First-principles data

According to r2SCAN+rVV10, a (100)-oriented surface of LuPS4 in P21/c (outermost layer S, subsurface S and S) has a cleavage energy of 16.0 meV/Å² and a tensile surface stress averaged over directions of 0.0 N/m. According to r2SCAN+rVV10, a (100)-oriented surface of C2H2F3KO4S in P21/c (outermost layer F, subsurface F and H) has a cleavage energy of 10.0 meV/Å² and a tensile surface stress averaged over directions of -0.1 N/m. According to r2SCAN+rVV10, a (001)-oriented surface of B2O9S2 in C2 (outermost layer O, subsurface SO) has a cleavage energy of 15.6 meV/Å² and a tensile surface stress averaged over directions of 0.2 N/m. At the r2SCAN+rVV10 level, a (011)-oriented surface of CuC5N2H5I in P-1 (outermost layer H, subsurface H and H) shows a cleavage energy of 15.0 meV/Å² and a tensile surface stress averaged over directions of 0.1 N/m.